DFT results

## AgTl2CsI4 (space group Cmcm)
r2SCAN+rVV10 results
principal EFG component Vzz at the Cs site: 0.30 ×10²¹ V/m²
Cs quadrupolar asymmetry parameter ηQ: 0.92
magnitude of CQ(Cs): 0.025 MHz
Cs NQR frequency ν_NQR (highest line): 0.005 MHz
principal EFG component Vzz at the Tl site: 2.47 ×10²¹ V/m²
Tl quadrupolar asymmetry parameter ηQ: 0.29

## SnY3Se6 (space group Cmc21)
r2SCAN+rVV10 results
principal EFG component Vzz at the Sn site: 4.61 ×10²¹ V/m²
Sn quadrupolar asymmetry parameter ηQ: 0.60

## Cr3Rh4Ge (space group I4/mmm)
DFT (r2SCAN) results
principal EFG component Vzz at the Rh site: -3.20 ×10²¹ V/m²
Rh quadrupolar asymmetry parameter ηQ: 0.88
principal EFG component Vzz at the Ge site: 0.35 ×10²¹ V/m²
Ge quadrupolar asymmetry parameter ηQ: 0.00
magnitude of CQ(Ge): 1.66 MHz
Ge NQR frequency ν_NQR (highest line): 0.277 MHz

## LaNpF6 (space group Amm2)
r2SCAN+U results
principal EFG component Vzz at the La site: 2.34 ×10²¹ V/m²
La quadrupolar asymmetry parameter ηQ: 0.74
magnitude of CQ(La): 11.7 MHz
La NQR frequency ν_NQR (highest line): 2.35 MHz

## PdTi3 (space group Pm-3n)
DFT (r2SCAN) results
principal EFG component Vzz at the Ti site: 4.70 ×10²¹ V/m²
Ti quadrupolar asymmetry parameter ηQ: 0.00
magnitude of CQ(Ti): 28.0 MHz
Ti NQR frequency ν_NQR (highest line): 6.01 MHz
principal EFG component Vzz at the Pd site: 0.53 ×10²¹ V/m²
Pd quadrupolar asymmetry parameter ηQ: 0.14

## Ba2SnBiAs (space group P21/m)
r2SCAN+rVV10 results
principal EFG component Vzz at the As site: 16.7 ×10²¹ V/m²
As quadrupolar asymmetry parameter ηQ: 0.03
magnitude of CQ(As): 126 MHz
As NQR frequency ν_NQR (highest line): 63.0 MHz

## CsCo2InCl8 (space group R-3)
r2SCAN+U+rVV10 results
principal EFG component Vzz at the Cs site: 5.44 ×10²¹ V/m²
Cs quadrupolar asymmetry parameter ηQ: 0.00
magnitude of CQ(Cs): 0.451 MHz
Cs NQR frequency ν_NQR (highest line): 0.097 MHz
principal EFG component Vzz at the Co site: 0.91 ×10²¹ V/m²
Co quadrupolar asymmetry parameter ηQ: 0.00

## double perovskite WMgBa2O6 (space group Fm-3m)
DFT (r2SCAN) results
principal EFG component Vzz at the Ba site: 0.00 ×10²¹ V/m²
principal EFG component Vzz at the Mg site: 0.00 ×10²¹ V/m²
principal EFG component Vzz at the W site: 0.00 ×10²¹ V/m²
principal EFG component Vzz at the O site: 1.52 ×10²¹ V/m²
O quadrupolar asymmetry parameter ηQ: 0.00
magnitude of CQ(O): 0.943 MHz

## Sc8CAs3S3 (space group R-3m)
DFT (r2SCAN) results
principal EFG component Vzz at the C site: -0.12 ×10²¹ V/m²
C quadrupolar asymmetry parameter ηQ: 0.00
principal EFG component Vzz at the As site: 1.68 ×10²¹ V/m²
As quadrupolar asymmetry parameter ηQ: 0.90
magnitude of CQ(As): 12.7 MHz
As NQR frequency ν_NQR (highest line): 7.13 MHz

## SnCd2Cs2Te4 (space group C2/m)
r2SCAN+rVV10 results
principal EFG component Vzz at the Cs site: -2.80 ×10²¹ V/m²
Cs quadrupolar asymmetry parameter ηQ: 0.06
magnitude of CQ(Cs): 0.232 MHz
Cs NQR frequency ν_NQR (highest line): 0.050 MHz
principal EFG component Vzz at the Cd site: -5.71 ×10²¹ V/m²
Cd quadrupolar asymmetry parameter ηQ: 0.52

## ZnPtCo2Sc4 (space group R-3m)
DFT (r2SCAN) results
principal EFG component Vzz at the Co site: -0.55 ×10²¹ V/m²
Co quadrupolar asymmetry parameter ηQ: 0.40
magnitude of CQ(Co): 5.60 MHz
Co NQR frequency ν_NQR (highest line): 1.18 MHz
principal EFG component Vzz at the Zn site: -0.90 ×10²¹ V/m²
Zn quadrupolar asymmetry parameter ηQ: 0.84

## ZnCoCm2O6 (space group R-3)
r2SCAN+U results
principal EFG component Vzz at the Zn site: 1.47 ×10²¹ V/m²
Zn quadrupolar asymmetry parameter ηQ: 0.00
magnitude of CQ(Zn): 4.34 MHz
Zn NQR frequency ν_NQR (highest line): 1.30 MHz
principal EFG component Vzz at the Co site: 13.9 ×10²¹ V/m²
Co quadrupolar asymmetry parameter ηQ: 0.00

## ScPO4 (space group Cmcm)
DFT (r2SCAN) results
principal EFG component Vzz at the Sc site: -6.00 ×10²¹ V/m²
Sc quadrupolar asymmetry parameter ηQ: 0.50
magnitude of CQ(Sc): 31.9 MHz
Sc NQR frequency ν_NQR (highest line): 6.66 MHz
principal EFG component Vzz at the P site: -1.82 ×10²¹ V/m²
P quadrupolar asymmetry parameter ηQ: 0.57

## Pt2Pd3V (space group Cmmm)
DFT (r2SCAN) results
principal EFG component Vzz at the V site: 3.26 ×10²¹ V/m²
magnitude of CQ(V): 4.09 MHz
V NQR frequency ν_NQR (highest line): 0.875 MHz

## WVTi (space group P-1)
DFT (r2SCAN) results
principal EFG component Vzz at the Ti site: 2.35 ×10²¹ V/m²
Ti quadrupolar asymmetry parameter ηQ: 0.98
magnitude of CQ(Ti): 14.0 MHz
Ti NQR frequency ν_NQR (highest line): 2.70 MHz
principal EFG component Vzz at the V site: -0.30 ×10²¹ V/m²
V quadrupolar asymmetry parameter ηQ: 0.57

## Hg2NaO2Cl (space group P6222)
DFT (r2SCAN) results
principal EFG component Vzz at the Na site: 1.66 ×10²¹ V/m²
Na quadrupolar asymmetry parameter ηQ: 0.08
magnitude of CQ(Na): 4.17 MHz
Na NQR frequency ν_NQR (highest line): 2.09 MHz
principal EFG component Vzz at the O site: -13.3 ×10²¹ V/m²
O quadrupolar asymmetry parameter ηQ: 0.55

## Zn2Mg5La (space group Immm)
DFT (r2SCAN) results
principal EFG component Vzz at the La site: 8.51 ×10²¹ V/m²
La quadrupolar asymmetry parameter ηQ: 0.33
magnitude of CQ(La): 42.4 MHz
La NQR frequency ν_NQR (highest line): 8.98 MHz
principal EFG component Vzz at the Zn site: 1.87 ×10²¹ V/m²
Zn quadrupolar asymmetry parameter ηQ: 0.39

## Ti4ZnGeC2 (space group P-6m2)
DFT (r2SCAN) results
principal EFG component Vzz at the Zn site: -10.5 ×10²¹ V/m²
Zn quadrupolar asymmetry parameter ηQ: 0.00
magnitude of CQ(Zn): 31.0 MHz
Zn NQR frequency ν_NQR (highest line): 9.29 MHz
principal EFG component Vzz at the Ge site: -22.1 ×10²¹ V/m²
Ge quadrupolar asymmetry parameter ηQ: 0.00

## ZnSeBr (space group P2/m)
r2SCAN+rVV10 results
principal EFG component Vzz at the Zn site: 4.31 ×10²¹ V/m²
Zn quadrupolar asymmetry parameter ηQ: 0.50
magnitude of CQ(Zn): 12.7 MHz
Zn NQR frequency ν_NQR (highest line): 3.65 MHz
principal EFG component Vzz at the Se site: 50.1 ×10²¹ V/m²
Se quadrupolar asymmetry parameter ηQ: 0.30

## Np3Hg2KCl12 (space group C2/m)
r2SCAN+U results
principal EFG component Vzz at the K site: -1.92 ×10²¹ V/m²
K quadrupolar asymmetry parameter ηQ: 0.45
magnitude of CQ(K): 2.80 MHz
K NQR frequency ν_NQR (highest line): 1.45 MHz

## Pd2Nb5Ta4 (space group P-1)
DFT (r2SCAN) results
principal EFG component Vzz at the Pd site: -1.51 ×10²¹ V/m²
Pd quadrupolar asymmetry parameter ηQ: 0.76
magnitude of CQ(Pd): 24.1 MHz
Pd NQR frequency ν_NQR (highest line): 6.64 MHz

## SnTl2MnPo4 (space group I-42m)
r2SCAN+rVV10 results
principal EFG component Vzz at the Mn site: -0.175 ×10²¹ V/m²
Mn quadrupolar asymmetry parameter ηQ: 0.00
magnitude of CQ(Mn): 1.40 MHz
Mn NQR frequency ν_NQR (highest line): 0.419 MHz
principal EFG component Vzz at the Tl site: 2.45 ×10²¹ V/m²
Tl quadrupolar asymmetry parameter ηQ: 0.41

## SnAl4O7 (space group Pmn21)
DFT (r2SCAN) results
principal EFG component Vzz at the Sn site: -19.3 ×10²¹ V/m²
Sn quadrupolar asymmetry parameter ηQ: 0.01

## C12H12BIN8Pb (space group P-1)
r2SCAN+rVV10 results
principal EFG component Vzz at the Pb site: -18.5 ×10²¹ V/m²
Pb quadrupolar asymmetry parameter ηQ: 0.34
principal EFG component Vzz at the B site: 0.093 ×10²¹ V/m²
B quadrupolar asymmetry parameter ηQ: 0.97
magnitude of CQ(B): 0.091 MHz
B NQR frequency ν_NQR (highest line): 0.052 MHz

## VTi2Te4 (space group Cm)
DFT (r2SCAN) results
principal EFG component Vzz at the V site: -1.12 ×10²¹ V/m²
V quadrupolar asymmetry parameter ηQ: 0.72
magnitude of CQ(V): 1.41 MHz
V NQR frequency ν_NQR (highest line): 0.285 MHz

## Pd2BaGe (space group Pmmn)
DFT (r2SCAN) results
principal EFG component Vzz at the Ba site: -14.8 ×10²¹ V/m²
Ba quadrupolar asymmetry parameter ηQ: 0.06
magnitude of CQ(Ba): 84.6 MHz
Ba NQR frequency ν_NQR (highest line): 42.3 MHz
principal EFG component Vzz at the Pd site: 12.8 ×10²¹ V/m²
Pd quadrupolar asymmetry parameter ηQ: 0.09

## TaTiFeO6 (space group P42nm)
r2SCAN+U results
principal EFG component Vzz at the Fe site: -1.50 ×10²¹ V/m²
Fe quadrupolar asymmetry parameter ηQ: 0.74
principal EFG component Vzz at the Ti site: -1.54 ×10²¹ V/m²
Ti quadrupolar asymmetry parameter ηQ: 0.92
magnitude of CQ(Ti): 9.21 MHz
Ti NQR frequency ν_NQR (highest line): 1.79 MHz

## NiCo3 (space group P-6m2)
DFT (r2SCAN) results
principal EFG component Vzz at the Ni site: 0.08 ×10²¹ V/m²
Ni quadrupolar asymmetry parameter ηQ: 0.00
magnitude of CQ(Ni): 0.310 MHz
Ni NQR frequency ν_NQR (highest line): 0.155 MHz

## IrVZr (space group Imma)
DFT (r2SCAN) results
principal EFG component Vzz at the Zr site: -2.06 ×10²¹ V/m²
Zr quadrupolar asymmetry parameter ηQ: 0.69
magnitude of CQ(Zr): 8.75 MHz
Zr NQR frequency ν_NQR (highest line): 2.44 MHz
principal EFG component Vzz at the V site: -2.86 ×10²¹ V/m²

## AcCO (space group C2/m)
DFT (r2SCAN) results
principal EFG component Vzz at the Ac site: 10.7 ×10²¹ V/m²
Ac quadrupolar asymmetry parameter ηQ: 0.28
principal EFG component Vzz at the C site: -6.63 ×10²¹ V/m²
C quadrupolar asymmetry parameter ηQ: 0.01
principal EFG component Vzz at the O site: -0.60 ×10²¹ V/m²
O quadrupolar asymmetry parameter ηQ: 0.35

## CuPd2Co (space group R-3m)
DFT (r2SCAN) results
principal EFG component Vzz at the Co site: 1.27 ×10²¹ V/m²
Co quadrupolar asymmetry parameter ηQ: 0.00
magnitude of CQ(Co): 12.9 MHz
Co NQR frequency ν_NQR (highest line): 2.76 MHz
principal EFG component Vzz at the Pd site: 5.19 ×10²¹ V/m²
Pd quadrupolar asymmetry parameter ηQ: 0.00

## Al3CoSc3Ge2 (space group P-62m)
DFT (r2SCAN) results
principal EFG component Vzz at the Sc site: 0.98 ×10²¹ V/m²
Sc quadrupolar asymmetry parameter ηQ: 0.84
magnitude of CQ(Sc): 5.24 MHz
Sc NQR frequency ν_NQR (highest line): 1.04 MHz
principal EFG component Vzz at the Co site: 2.04 ×10²¹ V/m²
Co quadrupolar asymmetry parameter ηQ: 0.00